DFT results

Pd$_{5}$CuAg$_{4}$ [P4/mmm]
functional: DFT-r2SCAN
mean Bader atomic volume of palladium: 16.3 Å^3
mean Bader atomic volume of copper: 10.9 Å^3
mean Bader atomic volume of silver: 15.6 Å^3

CCoFeGe2Y2 [Cm, #8]
functional: DFT-r2SCAN
mean Bader atomic volume of yttrium: 15.0 Å^3
mean Bader atomic volume of iron: 13.2 Å^3
mean Bader atomic volume of cobalt: 13.7 Å^3
mean Bader atomic volume of germanium: 21.7 Å^3
mean Bader atomic volume of carbon: 13.5 Å^3